amorphous As43Ga21S27Se9 was studied in r2SCAN with HSE06's shift (remark: a learned potential made the glass), where its index of refraction at 1550 nm equals 2.891.